Computed values

Q: What does r2SCAN+U give for Ba2CeMoO6 in I4/m?
A: The minimum Mo–O interatomic distance is 2.01 Å, the minimum Ce–O interatomic distance is 2.21 Å and the minimum Ba–O interatomic distance is 2.83 Å.

Task: estimate the r2SCAN with HSE06 band edges result for crystalline HfScN2/amorphous HfSiO4, interfacial oxygen 4.5 nm⁻² (remark: a learned potential made the glass; doubtful).
Answer: Schottky barrier height for holes 4.072 eV

Q: What does r2SCAN + spin-orbit coupling give for YBSe3 in P21/c?
A: The spin splitting ΔEVB is 0.00 meV, the linear-in-k valence-band spin-splitting parameter is 0.00 eV Å, the conduction-band spin splitting is 0.00 meV and the spin-splitting coefficient α for conduction electrons is 0.00 eV Å.

Task: estimate the r2SCAN meta-GGA result for intermetallic W2RhIr5 in Amm2 (remark: metallic, and in good metals electrons carry most of the heat).
Answer: K/G 1.86, longitudinal elastic wave velocity (vl) 5.55 km/s, transverse wave speed cT 3.10 km/s, average speed of sound 3.45 km/s, θD 423 K and amorphous limit of the lattice thermal conductivity 1.1 W/(m K)

Task: estimate the r2SCAN meta-GGA result for Y2MgGe2 in P4/mbm.
Answer: ε2 at 0.5 eV excluding the intraband (Drude) term 15, ε2 at 0.75 eV excluding the intraband (Drude) term 19, ε2 at 1 eV excluding the intraband (Drude) term 17, ε2 at 1.25 eV excluding the intraband (Drude) term 14, ε2 at 1.5 eV excluding the intraband (Drude) term 14 and ε2 at 2 eV excluding the intraband (Drude) term 19

Q: What does r2SCAN meta-GGA give for CsZr2N3 (cesium zirconium nitride) in P-3m1?
A: The total magnetic moment per atom is 0.00 μB/atom.

Task: estimate the r2SCAN meta-GGA result for intermetallic CaPdSn4 in P21/m.
Answer: heat of formation -0.37 eV per atom

Task: estimate the PBE0 result for a defect pair of a C substitutional on O and Na at an interstitial site in α-quartz SiO2 (remark: C_O–Na_i(+3) may not be converged; the host may rearrange around C_O–Na_i(+3)).
Answer: binding energy of the complex (C_O^•• + Na_i^• -> (C_O–Na_i)^•••, positive means attraction) -1.61 eV

Task: estimate the r2SCAN+D3(BJ) result for La2NBr2 in P-3m1.
Answer: heat of formation -2.07 eV per atom

Q: What does r2SCAN meta-GGA give for Gd2Si2O7 in C2/m (at 600 K)?
A: The a-axis lattice thermal conductivity of a single 100 nm grain is 3.4 W/(m K), the lattice thermal conductivity along the b axis within a single 100 nm grain is 1.7 W/(m K) and the κL ∥ c (within one 100 nm grain) is 2.3 W/(m K).

Task: estimate the HSE06 hybrid DFT result for p-type carriers in TlErS2 (thallium erbium sulfide) in R-3m.
Answer: S at carrier concentration 1e+18 cm⁻³ and T = 900 K 517 uV/K, S at carrier concentration 1e+19 cm⁻³ and T = 900 K 321 uV/K and S at carrier concentration 1e+20 cm⁻³ and T = 900 K 145 uV/K

Task: estimate the r2SCAN meta-GGA result for intermetallic Ba2RhAu in Amm2.
Answer: calculated VBM–CBM gap 0.00 eV

Q: What does r2SCAN meta-GGA give for La2ONCl in C2/m?
A: The minimum La–N interatomic distance is 2.20 Å, the minimum La–O interatomic distance is 2.35 Å and the minimum La–Cl interatomic distance is 3.18 Å.

Task: estimate the r2SCAN+U result for La4V5Si4O22 in P-1.
Answer: K/G 2.10, longitudinal elastic wave velocity (vl) 7.25 km/s, transverse wave speed cT 3.91 km/s, average speed of sound 4.37 km/s, θD 569 K and amorphous limit of the lattice thermal conductivity 1.6 W/(m K)

Task: estimate the MACE-MPA-0 (machine-learned potential) result for intermetallic Ni4Ag5 in I4/mmm (on the lattice of Ni4Cu5).
Answer: elastic stiffness c44 198.7 GPa, Poisson's ratio from the Hill-averaged bulk and shear moduli 0.377, longitudinal sound velocity vl (polycrystalline) 6.826 km/s, transverse wave speed cT in a polycrystalline solid 3.038 km/s and Debye temperature derived from elastic moduli 452.2 K

Task: estimate the r2SCAN meta-GGA result for SrSc2Se4 (strontium scandium selenide) in Fd-3m (remark: doubtful).
Answer: harmonic average of the effective mass of holes over crystal directions 1.133 mₑ

Experiment gives LiInTe2 (I-42d) a density of 4.87 g/cm³ (tetragonal).
Q: What does r2SCAN+rVV10 give for chalcopyrite LiInTe2 in I-42d?
A: The E_above_hull is 0.0 meV atom⁻¹, the cohesive energy is 3.07 eV per atom, the crystallographic density Dx is 4.79 g/cc and the spin-orbit-corrected formation energy per atom is -0.741 eV per atom.

Task: estimate the r2SCAN+U result for CuFeAlO4 (copper iron aluminum oxide) in C2221.
Answer: minimum Al–O interatomic distance 1.77 Å, minimum Cu–O interatomic distance 1.95 Å and minimum Fe–O interatomic distance 1.96 Å

Task: estimate the HSE06 hybrid DFT result for CoC4N2H4Cl2 in Cmmm.
Answer: calculated VBM–CBM gap 2.82 eV

Task: estimate the r2SCAN+U+rVV10 result for CuTiF6 (copper titanium fluoride) in P2/c.
Answer: maximum atomic magnetic moment μ_max 0.81 μ_B, magnetization 0.00 T and energy of the lowest non-ferromagnetic order relative to the ferromagnetic state -21 meV per magnetic atom

Task: estimate the HSE06 hybrid DFT result for Al on Ga's site next to interstitial N in wurtzite GaN in P63mc (remark: shallow levels aren't counted).
Answer: max. stable charge state 3 e and most negative thermodynamically stable charge state -1 e

Q: What does DFT (PBEsol) give for intermetallic TaW2Mo3 in I4/mmm?
A: The atomic volume is 15.8 A^3/atom.

Q: What does r2SCAN meta-GGA give for ZrIrCu2 in I4/mmm?
A: The 11 component of the elastic stiffness tensor in Voigt notation is 274 GPa, the 12 component of the elastic stiffness tensor in Voigt notation is 175 GPa, the 13 component of the elastic stiffness tensor in Voigt notation is 145 GPa, the 33 component of the elastic stiffness tensor in Voigt notation is 218 GPa, the 44 component of the elastic stiffness tensor in Voigt notation is 98.8 GPa and the 66 component of the elastic stiffness tensor in Voigt notation is 34.1 GPa.

Q: What does r2SCAN+rVV10 give for CaIn2SnTe4 in P2/m (at 300 K)?
A: The ω at 50% κph accumulation is 42 1/cm and the ω at 90% κph accumulation is 75 1/cm.

Task: estimate the HSE06 hybrid DFT result for W on In's site next to interstitial F in InGaZnO4 in P2/m (an ordered alloy) (remark: shallow levels aren't counted).
Answer: max. stable charge state 2 e and most negative thermodynamically stable charge state 1 e

Q: What does r2SCAN meta-GGA give for intermetallic Sr2CuGa7 in P-4m2?
A: The atomic volume is 20.2 A^3/atom.

Q: What does r2SCAN shifted to the HSE06 gap give for Rb3GdSb2O6 in P-3m1?
A: The static refractive index n(0) is 1.86, the ε∞ is 3.46, the index of refraction n for 589 nm light is 1.91, the zero-frequency electronic birefringence Δn(0) is 0.070, the double refraction for 589 nm light is 0.087 and the Abbe's number is 22.

Q: What does r2SCAN+D3 give for ilmenite-type MgTiO3?
A: The elastic stiffness c33 is 288 GPa, the elastic stiffness c44 is 89.4 GPa and the elastic stiffness c66 is 101 GPa.

Q: What does HSE06 hybrid DFT give for Li2MgSi (lithium magnesium silicide) in F-43m?
A: The calculated smallest direct band-gap energy Eg,dir is 2.58 eV.

Task: estimate the r2SCAN meta-GGA result for PbS2 (lead sulfide) in I4/mcm.
Answer: shortest S–S bond length 2.08 Å and minimum Pb–S interatomic distance 3.10 Å

Task: estimate the HSE06 hybrid DFT result for Cs2SiCl5I in I4mm.
Answer: heat of formation -1.55 eV per atom

Q: What does r2SCAN meta-GGA give for NbVO5 (niobium vanadium oxide) in Pnma?
A: The calculated VBM–CBM gap is 2.33 eV.